compound, functional, remark, result
"largely disordered AgRe on an a-ZrO₂ substrate, with 7 interfacial O atoms per nm²", DFT-r2SCAN, a learned potential made the glass, work function of the separated electrode 5.365 eV
Cd on an a-Al₂O₃ substrate, DFT-r2SCAN, a learned potential made the glass, work function of the separated electrode 3.88 eV; ideal work of separation with unrelaxed surfaces 0.479 J m-2
PdTi on amorphous ZrO2, DFT-r2SCAN, a learned potential made the glass, work function of the separated electrode 3.77 eV; ideal work of separation with unrelaxed surfaces 3.12 J m-2
Nb3Si on amorphous HfO2, DFT-r2SCAN, a learned potential made the glass, work function of the separated electrode 3.76 eV; ideal work of separation with unrelaxed surfaces 2.67 J m-2
Ta3Sb on amorphous Al2O3, DFT-r2SCAN, a learned potential made the glass, work function of the separated electrode 4.265 eV; ideal work of separation with unrelaxed surfaces 0.761 J m-2
Ti₃Ta on an a-HfSiO₄ substrate, DFT-r2SCAN, a learned potential made the glass, work function of the separated electrode 3.55 eV; ideal work of separation with unrelaxed surfaces 3.18 J m-2
Sb₃Ir on an a-HfO₂ substrate, DFT-r2SCAN, a learned potential made the glass, work function of the separated electrode 4.520 eV; ideal work of separation with unrelaxed surfaces 0.276 J m-2
crystalline Ti3V on amorphous HfO2 with 2 O/nm² between them, DFT-r2SCAN, a learned potential made the glass, work function of the separated electrode 4.185 eV; ideal work of separation with unrelaxed surfaces 4.555 J m-2
IrRe on an a-Al₂O₃ substrate, DFT-r2SCAN, a learned potential made the glass, work function of the separated electrode 4.90 eV; ideal work of separation with unrelaxed surfaces 1.76 J m-2
crystalline Al3Re on amorphous Al2O3 with 2 O/nm² between them, DFT-r2SCAN, a learned potential made the glass, work function of the separated electrode 4.338 eV; ideal work of separation with unrelaxed surfaces 2.589 J m-2
largely disordered PtTl on an a-Al₂O₃ substrate, DFT-r2SCAN, a learned potential made the glass, work function of the separated electrode 3.926 eV; ideal work of separation with unrelaxed surfaces 0.521 J m-2
"crystalline Ti₃V on an a-ZrO₂ substrate, with 7 interfacial O atoms per nm²", DFT-r2SCAN, a learned potential made the glass, work function of the separated electrode 4.227 eV; ideal work of separation with unrelaxed surfaces 3.853 J m-2
PtSr on an a-Al₂O₃ substrate, DFT-r2SCAN, a learned potential made the glass, work function of the separated electrode 2.50 eV; ideal work of separation with unrelaxed surfaces 1.95 J m-2
Lu on amorphous HfSiO4, DFT-r2SCAN, a learned potential made the glass, work function of the separated electrode 2.999 eV; ideal work of separation with unrelaxed surfaces 3.645 J m-2
"crystalline Nb₃Mo on an a-Al₂O₃ substrate, with 7 interfacial O atoms per nm²", DFT-r2SCAN, a learned potential made the glass, work function of the separated electrode 4.325 eV; ideal work of separation with unrelaxed surfaces 2.403 J m-2
Al₃Cr on an a-Al₂O₃ substrate, DFT-r2SCAN, a learned potential made the glass, work function of the separated electrode 4.18 eV; ideal work of separation with unrelaxed surfaces 1.43 J m-2